First-principles data

Ru3Sn7 [Im-3m] was studied in r2SCAN, where its average phonon frequency of the Ru atoms equals 171 cm⁻¹ and its average phonon frequency of the Sn atoms equals 121 cm⁻¹.